Calculated properties

With HISS, we obtain for La4Ga2Pb3Ge3 (C2) a unit cell volume (Z = 2) of 653.8 Å³.
Calculations on InSb5Se4Te5 (Cm) with HSE06+D3 yield a unit-cell volume of 902.8 Å³, a number of atoms in the cell of 30 and a volume per atom of 30.09 Å³.
With OFR2, we obtain for α-NbPd3 a unit cell volume (8 atoms) of 120.2 Å³.
With optB86b-vdW, we obtain for Tb3ThC2 (R-3m) a volume of the conventional unit cell (hexagonal axes) of 825.8 Å³, a number of formula units Z of 6 and a volume per atom of 22.94 Å³.
Calculations on LiBeAs (P63/mmc) with WC yield a volume of the unit cell of 78.50 Å³ and a number of formula units Z of 2.
With LDA, we obtain for Y4Te3 (R-3m) a unit cell volume (hexagonal axes, 21 atoms) of 601.1 Å³.
Calculations on sillimanite (Al2SiO5) (Pnma) with GGA-PBEsol yield a unit cell volume of 334.9 Å³ and a number of formula units Z of 4.
Calculations on tricobalt boride (Pnma) with r²SCAN yield a unit cell volume (Z = 4) of 147.8 Å³.
With LDA, we obtain for IrSi3BAs4 (P1) a conventional cell volume (Z = 1) of 152.2 Å³.
With MACE-MPA-0 (machine-learned potential), we obtain for Pd3PtNi4Ge2Si2 (I4mm) a unit cell volume of 321.1 Å³ and a number of atoms in the cell of 24.
With MACE-MPA-0 (machine-learned potential), we obtain for IrO2 (P42/mnm) a volume of the conventional unit cell of 66.66 Å³ and a number of formula units Z of 2.
With GGA-PBE, we obtain for SnSiO4 (I-4) a unit-cell volume of 222.2 Å³, a number of formula units Z of 2 and a volume per atom of 18.52 Å³.
Calculations on HgCdSTe (R3m) with LDA yield a unit cell volume (hexagonal axes, 12 atoms) of 347.3 Å³.
With r²SCAN, we obtain for NaLi2Pb (Fm-3m) a unit cell volume (16 atoms) of 341.0 Å³.
Calculations on B2 cobalt monoaluminide with GGA-PBE yield a unit cell volume (2 atoms) of 23.23 Å³.
Calculations on Cd2HgO3 (R-3m) with MACE-MPA-0 (machine-learned potential) yield a volume of the unit cell (hexagonal axes, Z = 3) of 285.1 Å³.
Calculations on Sc2PdAu (P4/mmm) with r2SCAN+SOC yield a unit cell volume of 74.24 Å³ and a number of atoms in the cell of 4.
Calculations on SrMoS4 (I4_1/a) with r²SCAN yield a volume of the unit cell (24 atoms) of 630.9 Å³ and a volume per atom of 26.29 Å³.
With GGA-PBE, we obtain for aluminium nitride a volume of the conventional unit cell of 42.58 Å³ and a number of atoms in the cell of 4.
Calculations on Hf2WNbO8 (Cmmm) with LDA yield a volume of the conventional unit cell (Z = 2) of 281.3 Å³.
With r2SCAN+SOC, we obtain for Sr2PtZn (P2_1/m) a cell volume of 228.3 Å³ and a number of formula units Z of 2.
With MACE-MPA-0 (machine-learned potential), we obtain for monoclinic RDP (P2_1/c) a unit-cell volume of 454.4 Å³, a number of formula units Z of 4 and a volume per atom of 14.20 Å³.
With SevenNet-l3i5 (machine-learned potential), we obtain for L12 Ni3Fe (Pm-3m) a volume of the unit cell of 44.28 Å³ and a number of atoms in the cell of 4.
With LDA, we obtain for niobium metal a volume of the unit cell (2 atoms) of 34.39 Å³.
Calculations on Rb2CaP2O6 (R-3m) with HSE06 yield a unit cell volume (hexagonal axes, 33 atoms) of 518.4 Å³ and a volume per atom of 15.71 Å³.
Calculations on Mg4Ta2Ni3Pd3 (P4/mmm) with r2SCAN+rVV10 yield a volume of the conventional unit cell of 176.2 Å³, a number of formula units Z of 1 and a volume per atom of 14.68 Å³.
Calculations on Mg3Zn2CdO6 (P31m) with GGA-PBEsol yield a volume of the unit cell of 149.7 Å³ and a number of formula units Z of 1.
Calculations on MnCrTi(PO4)3 (R3c) with r2SCAN+U yield a cell volume (hexagonal axes, Z = 6) of 1319 Å³.
With r2SCAN+U, we obtain for Sr8MgMn6O20 (P1) a volume of the conventional unit cell (Z = 1) of 451.2 Å³ and a volume per atom of 12.89 Å³.
Calculations on zirconium oxide (P4_2/nmc) with r²SCAN yield a unit cell volume (Z = 2) of 67.81 Å³.
Calculations on Sc3SiS2 (Immm) with PET-OMat-S (machine-learned potential) yield a unit-cell volume (Z = 2) of 224.7 Å³.
With MACE-MPA-0 (machine-learned potential), we obtain for Mg2MoInO6 (R3) a unit cell volume (hexagonal axes) of 348.2 Å³ and a number of atoms in the cell of 30.